crystal & symmetry & functional & Drude plasma frequency [eV] & rms electron group velocity at EF [×10⁵ m/s] & bulk resistivity × electron mean free path [×10⁻¹⁶ Ω m²] & smallest principal plasma frequency [eV] & largest intraband plasma frequency [eV] & ρλ product along the best axis [×10⁻¹⁶ Ω m²] \\
\hline
MoIrSi & Pnma & r2SCAN & 1.55 & 2.30 & 52.4 & 1.39 & 1.75 & 38.1 \\
Ba4Rh2Ag5 & P2/m & r2SCAN & 2.93 & 4.09 & 24.8 & 2.30 & 3.42 & 18.4 \\
monoclinic LaMg₃Ru & No. 11 & r2SCAN & 2.73 & 3.44 & 25.1 & 2.23 & 3.01 & 21.2 \\
hexagonal Ta₄ZnC₃ & No. 194 & r2SCAN & 1.39 & 4.01 & 111 & 1.10 & 1.51 & 95.4 \\
hexagonal Y₃Mg₃Rh₂Al & No. 189 & r2SCAN & 3.70 & 4.47 & 17.4 & 2.85 & 4.99 & 9.85 \\
tetragonal Nb₅Ru₁₀AlB₄ & No. 83 & r2SCAN & 3.10 & 4.09 & 22.6 & 1.84 & 4.70 & 10.6 \\
Ni3Pd2Pt3 & Pmmm & r2SCAN & 5.66 & 3.75 & 7.36 & 5.21 & 6.04 & 6.49 \\
tetragonal TaSb & No. 129 & r2SCAN+rVV10 & 3.64 & 6.26 & 25.5 & 3.07 & 3.89 & 22.2 \\
orthorhombic Ca₅MgAu₆ & No. 71 & r2SCAN & 4.98 & 5.78 & 13.4 & 4.29 & 5.75 & 10.8 \\
trigonal AuIn₂Te₄ & No. 156 & r2SCAN+rVV10 & 1.82 & 3.91 & 58.8 & 0.61 & 2.19 & 40.9 \\
tetragonal SrRuIrAs₂ & No. 119 & r2SCAN & 3.43 & 4.93 & 22.4 & 2.57 & 3.79 & 19.4 \\
TaNbB4 & Immm & r2SCAN & 8.13 & 8.47 & 6.77 & 7.60 & 8.58 & 6.09 \\
SrNiGeSi2 & I4mm & r2SCAN & 4.60 & 6.70 & 16.5 & 3.54 & 5.04 & 14.3 \\
tetragonal CoNiAl₂ & No. 123 & r2SCAN & 6.19 & 8.28 & 10.8 & 6.06 & 6.42 & 9.99 \\
Sr2Pd3AsP2 & Immm & r2SCAN & 3.03 & 4.93 & 28.2 & 1.95 & 3.58 & 21.0 \\
Zr2Bi & Cmcm & r2SCAN & 3.04 & 3.45 & 20.0 & 2.93 & 3.11 & 17.8 \\
monoclinic Nb₂Mo₈Ga & No. 12 & r2SCAN & 3.63 & 3.55 & 14.6 & 3.06 & 4.35 & 11.3 \\
tetragonal EuIr₄B₄ & No. 86 & r2SCAN & 2.09 & 1.78 & 25.8 & 1.20 & 3.21 & 13.2 \\
monoclinic Y₃Au₄Al₂ & No. 12 & r2SCAN & 3.95 & 5.36 & 17.9 & 3.03 & 4.56 & 14.3 \\
rhombohedral CaMg₃Bi₃ & No. 148 & r2SCAN+rVV10 & 2.41 & 3.69 & 34.0 & 2.23 & 2.73 & 28.2 \\
rhombohedral Na₃Pu₃SnS₈ & No. 166 & r2SCAN & 0.79 & 1.30 & 228 & 0.30 & 0.94 & 165 \\
orthorhombic RuIr₃O₈ & No. 71 & r2SCAN & 3.01 & 2.95 & 17.5 & 2.58 & 3.32 & 16.3 \\
hexagonal Sc₃Pt₂AuIn₃ & No. 189 & r2SCAN & 3.72 & 5.17 & 20.1 & 2.30 & 5.57 & 10.1 \\
rhombohedral Ba₄N₂F & No. 166 & r2SCAN+rVV10 & 1.73 & 3.00 & 52.4 & 0.64 & 2.07 & 37.5 \\